At the r2SCAN level, a CuMnLaGe₂(103) slab [I-4m2] (Mn-terminated, with Ge beneath and, on the other side, Cu-terminated, with Ge beneath) shows a mean surface energy of 0.96 J/m² and a mean tensile surface stress averaged over directions of 0.8 N/m. At the r2SCAN level, an InAu₂Y₃(001) slab [P4/mmm] (Y-terminated, with Au beneath and, on the other side, In-terminated, with Y beneath) shows a mean surface energy of 1.25 J/m² and a mean tensile surface stress averaged over directions of 0.6 N/m. According to r2SCAN, an Al₁₁GaMg₁₇(11-1) slab [Cm] (terminated by a half layer of Mg, with 2 Al, Mg, 2 Mg, Mg and GaAl₂ beneath and, on the other side, terminated by a half layer of Mg, with 2 Mg, 2 Al, Mg, 2 Mg, Mg and 3 Al beneath) has a mean surface energy of 0.80 J/m² and a mean tensile surface stress averaged over directions of 1.2 N/m. According to r2SCAN, a Cu₃NiMg₂(10-11) slab [R-3m] (Mg-terminated, with Cu beneath and, on the other side, NiCu₂-terminated, with Mg beneath) has a mean surface energy of 1.53 J/m² and a mean tensile surface stress averaged over directions of 0.8 N/m. At the r2SCAN level, an Al₉Co₃Y₂(001) slab [Cmcm] (Y₂Al₃-terminated, with 2 Al beneath and, on the other side, terminated by 2 Al, with Al beneath) shows a mean surface energy of 1.75 J/m² and a mean tensile surface stress averaged over directions of 1.4 N/m. At the r2SCAN level, an AlCo₂B₂(010) slab [Cmmm] (Co-terminated, with B beneath and, on the other side, Al-terminated, with Co beneath) shows a mean surface energy of 2.07 J/m² and a mean tensile surface stress averaged over directions of 1.0 N/m. At the r2SCAN level, an AlGaCu₂S₄(101) slab [I-4] (S-terminated, with Ga, S and Al beneath and, on the other side, Cu-terminated, with S, Cu, S and Al beneath) shows a mean surface energy of 0.57 J/m² and a mean tensile surface stress averaged over directions of -0.1 N/m. According to r2SCAN, a Sn₅Ir₆B₂(10-11) slab [P-62m] (terminated by a half layer of Sn, with Ir beneath and, on the other side, terminated by a half layer of Sn, with Ir₂SnB beneath) has a mean surface energy of 1.62 J/m² and a mean tensile surface stress averaged over directions of 2.0 N/m. According to r2SCAN, a Ni₄SrBaGe₂(10-11) slab [P-6m2] (terminated by a half layer of Ni, with Ni and Sr beneath and, on the other side, terminated by a half layer of Ni, with Ge beneath) has a mean surface energy of 1.22 J/m² and a mean tensile surface stress averaged over directions of 0.6 N/m. At the r2SCAN level, a Ga₂Au₂ZrHf(10-11) slab [P-6m2] (Ga-terminated, with Hf beneath and, on the other side, Au-terminated, with Zr beneath) shows a mean surface energy of 1.81 J/m² and a mean tensile surface stress averaged over directions of 0.9 N/m. At the r2SCAN level, a NbAuS₂(0001) slab [P-6m2] (S-terminated, with Nb beneath and, on the other side, Au-terminated, with S beneath) shows a mean surface energy of 1.04 J/m² and a mean tensile surface stress averaged over directions of -0.3 N/m. At the r2SCAN level, a Ga₄Sr(101) slab [I4/mmm] (Sr-terminated, with Ga beneath and, on the other side, Ga-terminated, with Ga and Ga beneath) shows a mean surface energy of 0.87 J/m² and a mean tensile surface stress averaged over directions of 1.2 N/m. At the r2SCAN level, the (010) surface of Mo5Al22 [Fdd2] (ending in Al over Al, Al and Mo and, on the other side, ending in Al over Al and Mo) shows a mean surface energy of 1.51 J/m² and a mean tensile surface stress averaged over directions of 0.7 N/m. According to r²SCAN+rVV10, the (001) surface of SbTeSe [C2/m] (ending in Sb over Se and, on the other side, ending in Te over Te) has a mean surface energy of 0.46 J/m² and a mean tensile surface stress averaged over directions of 0.1 N/m. According to r2SCAN, a SnAl₂Ba₃Si(101) slab [Imm2] (Ba-terminated, with Si beneath and, on the other side, Al-terminated, with Al and Ba beneath) has a mean surface energy of 0.76 J/m² and a mean tensile surface stress averaged over directions of 0.7 N/m. At the r2SCAN level, a CdMg₂O₃(10-11) slab [P-3m1] (terminated by a half layer of O, with Cd beneath and, on the other side, terminated by a half layer of O, with Mg, O and Mg beneath) shows a mean surface energy of 1.29 J/m², a filled surface states above valence top of 0.14 eV, an empty surface states below conduction bottom of 0.66 eV and a mean tensile surface stress averaged over directions of 2.0 N/m.